We ran PET-OMat-S (machine-learned potential) on 1T-PtTe2 and found that its lowest Γ-point phonon frequency excluding acoustic modes (imaginary reported as negative) is 109.4 cm^-1.

We ran r2SCAN on Na2C2O4 (P21/c, no. 14) and found that its Na-projected ⟨ωph⟩ is 191 cm^-1, its C-projected ⟨ωph⟩ is 958 cm^-1 and its O-projected ⟨ωph⟩ is 489 cm^-1.

When substitutional Ba on the Rb site in CsRb2CdH5 (I4/mcm, no. 140) is calculated with DD-RSH-CAM (remark: further charges may be stable), the ε(+1/−1) − Ev is 4.35 eV and the Ec − ε(+1/−1) is 0.92 eV.

We ran PET-MAD-S 1.6+D3(BJ) (machine-learned potential) on a sheet of Po2Bi2S (bilayer, 180° twist, Po on top of Po) and found that its binding energy per unit area between the two layers is 0.201 J m⁻².

We ran r2SCAN on RbSnH3 (Pnma, no. 62) and found that its average net Bader charge per Rb atom is 0.83 e, its average net Bader charge per Sn atom is 0.62 e and its average net Bader charge per H atom is -0.48 e.

We ran r2SCAN on HfNb2C3 (P-3m1, no. 164) and found that its interband part of Im ε(ω) at a photon energy of 3 eV is 9.0 and its interband part of Im ε(ω) at a photon energy of 5 eV is 12.

When a MgAu/InAlAs2(110) Schottky contact is calculated with r2SCAN with HSE06 band edges (remark: this method failed its lab check), the n-type Schottky barrier height is 0.65 eV and the p-type Schottky barrier height is 0.71 eV.

When Zr2BC (Cmcm, no. 63) is calculated with r2SCAN, the theoretical VBM–CBM gap is 0.00 eV.

We ran HSE06 on MgZnS2 (R3m, no. 160) and found that its theoretical smallest valence-to-conduction band separation at the same k-point is 3.64 eV and its theoretical SOC-corrected band gap is 3.62 eV.

When P41212 SiO2(101) on Fm-3m CaF2(111) is calculated with r2SCAN+rVV10, the separation work is 1.89 J m⁻², the shortest interatomic distance across the interface is 1.60 Å and the interface dipole (ID) is 2.60 eV.

We ran r2SCAN+rVV10 on TaB(010) [Cmcm] grown on Bi2Te2S(0001) [R-3m] (remark: this method failed a lab check: work of separation) and found that its separation work is 2.63 J m⁻².

When Pm-3m NdZn(111) on P-3m1 Ba5Nb4O15(0001) is calculated with r2SCAN+rVV10, the shortest interatomic distance across the interface is 2.29 Å and the interface dipole (ID) is 1.50 eV.

We ran r2SCAN+U on Ba2MnIrO6 (Fm-3m, no. 225) (temp. 300 K) and found that its frequency at which the normalised accumulated lattice thermal conductivity for 100 nm crystallites reaches 50% is 75 cm^-1 and its frequency at which the normalised accumulated lattice thermal conductivity for 100 nm crystallites reaches 90% is 229 cm^-1.

We ran r2SCAN on SrNF (C2/m, no. 12) and found that its single-crystal elastic constant C46 is 3.9 GPa.

We ran r2SCAN on CmNi2Pt3 (P6/mmm, no. 191) and found that its local magnetic moment on Cm is 6.84 μB and its magnetic moment on the nickel atom is -0.07 μB.

We ran PBEsol on Zr2MnZn3 (R-3m, no. 166) and found that its elastic modulus C33 is 219.7 GPa, its elastic modulus C44 is 83.95 GPa, its maximum local spin moment is 2.611 μB, its Voigt-Reuss-Hill Poisson ratio ν_VRH is 0.248, its longitudinal sound velocity vl (polycrystalline) is 5.285 km s⁻¹ and its transverse wave speed cT in a polycrystalline solid is 3.059 km s⁻¹.

When Mo2VN3 (Amm2, no. 38) is calculated with SevenNet-0 (machine-learned potential), the lowest Γ-point phonon frequency excluding acoustic modes (imaginary reported as negative) is -114.5 cm^-1.

We ran HSE06 on C8H18N2NiS2 (Pc) and found that its theoretical VBM–CBM gap is 3.54 eV.

When Rh(100) [Fm-3m] grown on Bi12GeO20(100) [I23] is calculated with r2SCAN+rVV10, the shortest interatomic distance across the interface is 1.97 Å and the interface dipole (ID) is 1.29 eV.

When Ni-W metallic glass (34 at.% W, balance Ni) is calculated with r2SCAN (remark: a learned potential made the glass; some cells are partly ordered; not converged), the absolute thermoelectric power at room temperature is 1.6 uV/K.

We ran r2SCAN on SrPtF6 (P-31c, no. 163) and found that its nearest-neighbour bond length d(Pt–F) is 1.94 Å and its nearest-neighbour bond length d(Sr–F) is 2.44 Å.

When a self-trapped electron in melilite-type Ba2MgGe2O7 is calculated with r2SCAN, the self-trapping energy EST is 0.24 eV, the level position below the CBM is 2.33 eV and the energy cost of the lattice distortion is 2.09 eV.

We ran PBEsol on neutral Ar in an interstitial position in MgH4O2Br2 (C2/m, no. 12) (27-site supercell, all Δμ = 0 relative to the elemental phases) and found that its formation energy is 0.77 eV.

When BaPt5Si3 (Cmcm) is calculated with r2SCAN, the average net Bader charge per Ba atom is 1.35 e, the average net Bader charge per Pt atom is -0.94 e and the average net Bader charge per Si atom is 1.12 e.